DFT results

DFT (r2SCAN) predicts that tetragonal Al5Rh (I4/mcm, no. 140) has a cell volume of 393.6 Å³ and a number of atoms in the cell of 24.
r2SCAN+D4 gives triclinic P2NH3I4 (P1, no. 1) a cell volume (Z = 2) of 547.0 Å³.
r2SCAN+rVV10 predicts that rhombohedral Sc3CoAg4O8 (R-3m, no. 166) has a cell volume (hexagonal axes, 48 atoms) of 616.8 Å³.
AM05 predicts that monoclinic LiN3 (C2/m, no. 12) has a cell volume (8 atoms) of 89.44 Å³.
vdW-DF2 predicts that FeOCl (Pmmn) has a cell volume (Z = 2) of 103.9 Å³.
PET-OMat-S (machine-learned potential) predicts that trigonal ordered Si0.5Ge0.5 (P-3m1, no. 164) has a cell volume (8 atoms) of 176.0 Å³.
vdW-DF2 predicts that kesterite SnZnCu2S4 has a cell volume of 357.1 Å³ and a number of formula units Z of 2.
BEEF-vdW predicts that monoclinic Mo2WSTe5 (Cm, no. 8) has a cell volume (Z = 2) of 471.6 Å³.
PET-MAD-S 1.6 (machine-learned potential) predicts that Mg3AlB8 (P6/mmm) has a cell volume of 108.6 Å³ and a number of atoms in the cell of 12.
MACE-MPA-0 (machine-learned potential) predicts that monoclinic Cd2Mg (C2/m, no. 12) has a cell volume of 262.4 Å³, a number of formula units Z of 4 and a volume per atom of 21.87 Å³.
r2SCAN+rVV10 predicts that C12H14FeN2O2S2 (P-1) has a cell volume (66 atoms) of 648.8 Å³.
EAM (force field) predicts that L12 AgPt3 has a cell volume (Z = 1) of 60.25 Å³.
DFT-LDA gives rhombohedral Hg5Se2Te3 (R3m, no. 160) a cell volume (hexagonal axes) of 946.9 Å³ and a number of formula units Z of 3.
DFT (r2SCAN) predicts that rhombohedral RhNi3As3Te2 (R3m, no. 160) has a cell volume (hexagonal axes, Z = 3) of 493.0 Å³ and a volume per atom of 18.26 Å³.
MACE-MPA-0 (machine-learned potential) predicts that trigonal Hg2Mg2SeTe3 (P3m1, no. 156) has a cell volume (8 atoms) of 275.4 Å³.
DFT (r2SCAN) predicts that cubic Ni3GeH (Pm-3m, no. 221) has a cell volume of 46.45 Å³, a number of atoms in the cell of 5 and a volume per atom of 9.290 Å³.
DFT (r2SCAN) predicts that monoclinic AlGaTe3 (C2/m, no. 12) has a cell volume (Z = 4) of 582.8 Å³.
vdW-DF-cx gives tetragonal Hg3Ir4Si (I4/mmm, no. 139) a cell volume of 253.1 Å³ and a number of formula units Z of 2.
DFT (r2SCAN) predicts that Mg2Ta2Ru3 (I4/mmm) has a cell volume of 229.5 Å³ and a number of atoms in the cell of 14.
DFT (r2SCAN) predicts that tetragonal Rh4TaY2Ge3 (P-4m2, no. 115) has a cell volume of 179.0 Å³, a number of atoms in the cell of 10 and a volume per atom of 17.90 Å³.
GFN1-xTB (tight binding) gives GeSi3 (Cmcm) a cell volume of 361.2 Å³ and a number of formula units Z of 4.
DFT (r2SCAN) gives LiNi2Au9 (P-3m1) a cell volume (Z = 1) of 191.5 Å³.
PBEsol+D3(BJ) gives chalcopyrite AgAlSe2 (I-42d) a cell volume (16 atoms) of 374.0 Å³ and a volume per atom of 23.38 Å³.
hybrid DFT (HSE06) predicts that tetragonal AlW2Nb (P4/mmm, no. 123) has a cell volume of 64.01 Å³, a number of atoms in the cell of 4 and a volume per atom of 16.00 Å³.
DFT (r2SCAN) predicts that ScAg2Cd (Fm-3m) has a cell volume of 302.4 Å³ and a number of atoms in the cell of 16.
hybrid DFT (HSE06) gives Ga2STe2 (Imm2) a cell volume (10 atoms) of 293.7 Å³ and a volume per atom of 29.37 Å³.
DFT (PBEsol) predicts that orthorhombic PdK2Se2 (Immm, no. 71) has a cell volume of 264.2 Å³ and a number of formula units Z of 2.
r2SCAN+rVV10 predicts that monoclinic YAl3B3O12H3 (Cc, no. 9) has a cell volume (88 atoms) of 736.6 Å³.
DFT (r2SCAN) gives orthorhombic GaCoV2 (Immm, no. 71) a cell volume of 98.69 Å³ and a number of formula units Z of 2.
GFN1-xTB (tight binding) predicts that cubic B4AsP3 (P-43m, no. 215) has a cell volume of 98.04 Å³, a number of atoms in the cell of 8 and a volume per atom of 12.26 Å³.
HSE06+D3 predicts that ZrSeHI (Cm) has a cell volume (8 atoms) of 165.4 Å³ and a volume per atom of 20.68 Å³.
DFT (r2SCAN) gives Ta4AuAlC2 (P-6m2) a cell volume (8 atoms) of 116.4 Å³.